Formula, Symmetry, Method, Sommerfeld coefficient γ [mJ/(mol K²)]
Y3Ge2, P4/mbm, PBEsol with the coupling to phonons, 18.85